DFT results

## niobium diarsenide (No. 12)
r²SCAN results
conventional cell volume (12 atoms): 218.6 Å³

## Ac₄CoCl₅ (No. 71)
GGA-PBEsol results
conventional cell volume: 593.4 Å³
number of atoms in the cell: 20

## In₂SeBr₂Cl₂ (No. 69)
B1WC results
conventional cell volume (28 atoms): 871.3 Å³
volume per atom: 31.12 Å³

## CaSnS₂ (No. 227)
GGA-PBEsol results
conventional cell volume: 1506 Å³
number of atoms in the cell: 64

## cubic Laves phase ZrCr₂
rVV10 results
conventional cell volume: 366.5 Å³
number of atoms in the cell: 24
volume per atom: 15.27 Å³

## PdGe3P2 (P1)
r²SCAN results
conventional cell volume (Z = 2): 224.3 Å³

## Pt₃InSn₅ (No. 44)
r²SCAN results
conventional cell volume (18 atoms): 403.0 Å³
volume per atom: 22.39 Å³

## LaYAl2O6 (Imm2)
GGA-PBEsol results
conventional cell volume (20 atoms): 210.1 Å³

## CaNiGe₂ (No. 63)
HSE results
conventional cell volume (16 atoms): 291.7 Å³

## rock-salt tin selenide (No. 225)
rMS-RPBEl results
conventional cell volume (8 atoms): 219.0 Å³

## cubic dinitrogen tetroxide (No. 204)
r²SCAN+rVV10 results
conventional cell volume (Z = 6): 438.8 Å³

## CdSiAs2 (R3m)
PET-MAD-S 1.6 (machine-learned potential) results
conventional cell volume (hexagonal axes, 12 atoms): 299.5 Å³